{"formula": "HgSnSeTe", "sg": "P63mc", "xc": "HLE17", "orientationally averaged effective hole mass (harmonic average) [m_e]": 0.415}